formula & space group & case & method & remark & result \\
\hline
Y6MnBi2 & P-62m & - & r2SCAN+rVV10 & - & Y-projected spin moment magnitude from a calculation with spin-orbit coupling 0.39 μB; Mn-projected spin moment magnitude from a calculation with spin-orbit coupling 3.89 μB; total spin magnetic moment with spin-orbit coupling 1.33 μB per formula unit \\
BPS4 & I222 & Be on B's site & r2SCAN+rVV10 with HSE06 band edges & further charges may be stable & E(0/-1) - E_VBM 0.94 eV; E_CBM - E(0/-1) 2.14 eV \\
pyrite-type PtP2 & Pa-3 & - & DFT (r2SCAN) & - & K/G 1.44; longitudinal sound velocity 6.37 km/s; transverse wave speed c_T 3.82 km/s; Debye velocity 4.23 km/s; T_Debye 504 K; κ_L,min 1.2 W/m-K \\
orthorhombic HfSi2(001) contact to orthorhombic GdAlO3(001) & - & - & r2SCAN+rVV10 with HSE06 band edges & this method failed a lab check: a barrier's change between two metals on one substrate; 4f levels left out & φ_Bn 2.44 eV; φ_Bp 4.40 eV \\
C10H12S4 & P-1, no. 2 & - & r2SCAN+rVV10 & - & shear modulus μ 7.7 GPa; E-modulus 19.4 GPa; Poisson's ratio σ 0.26; density 1.60 g cm⁻³; bulk modulus (K) 12.2 GPa; universal elastic anisotropy index 4.0 \\
Ge3O8Zn2 & P4332, no. 212 & electrons & r2SCAN+SOC & - & peak thermoelectric power factor per relaxation time at 300 K 2.2 ×10¹⁰ W/(m K² s); peak thermoelectric power factor per relaxation time at 600 K 6.1 ×10¹⁰ W/(m K² s); peak thermoelectric power factor per relaxation time at 900 K 11 ×10¹⁰ W/(m K² s) \\
O8Si2Sr3V & P-3m1, no. 164 & - & r2SCAN+U shifted to the HSE06 gap & - & absorption threshold for vertical transitions at α = 1 μm⁻¹ 4.59 eV; calculated absorption onset energy minus bandgap 1.06 eV; absorption threshold for vertical transitions at α = 10 μm⁻¹ 7.32 eV; direct-transition absorption coefficient α(589 nm) 0.00 per μm; ideal PCE at 0.5 μm absorber thickness (direct transitions only) 0.0 % \\
Pb3Hf2SnO9 & P3m1 & - & DFT-PBEsol & - & formation energy per atom -2.21 eV/atom \\
NiRh3 & Pmmm & - & DFT (r2SCAN) & - & perceptual lightness L* 91; CIELAB a* 0.00; CIE 1976 b* coordinate 3; CIELAB chroma C* 3 \\
orthorhombic PtGeSe(010)/cubic CdS(100) interface & - & - & r2SCAN+rVV10 with HSE06 band edges & - & valence band offset (PtGeSe relative to CdS) 0.56 eV; conduction band offset (PtGeSe relative to CdS) -0.65 eV \\
C24H22Cl2N4O6 & P-1, no. 2 & - & r2SCAN+rVV10 shifted to the HSE06 gap & - & calculated absorption onset energy minus bandgap 0.72 eV; absorption threshold for vertical transitions at α = 10 μm⁻¹ 3.15 eV; direct-transition absorption coefficient α(589 nm) 0.00 per μm; ideal PCE at 0.5 μm absorber thickness (direct transitions only) 4.3 % \\
AlZr3 & Pm-3n, no. 223 & - & DFT (r2SCAN) & - & Zr 4d PDOS per atom integrated over occupied states 3.1; normalized first moment of the occupied Zr 4d projected density of states about E_F -1.43 eV; Al 3p PDOS per atom integrated over occupied states 2.5; normalized first moment of the occupied Al 3p projected density of states about E_F -2.14 eV \\
amorphous Hf94Mg6 oxide & - & - & r2SCAN+rVV10 & a learned potential made the glass & dielectric constant (electronic part) 4.37; ε_s 19.9 \\
GaGe3Hf4Te4 (001) surface & P-42m, no. 111 & - & DFT (r2SCAN) & - & workfunction 4.73 eV \\
MoSc3 & Pnma, no. 62 & - & DFT (r2SCAN) & - & plasma frequency ω_p 1.83 eV; rms electron group velocity at E_F 2.11 ×10⁵ m/s; ρ_0λ product 33.6 ×10⁻¹⁶ Ω m²; minimum plasma energy ħω_p 1.63 eV; ħω_p (max) 2.00 eV; resistivity–mean free path product along the best axis 27.6 ×10⁻¹⁶ Ω m² \\
VNi7 & Fm-3m & - & DFT (r2SCAN) & - & V/N 10.7 Å³ per atom \\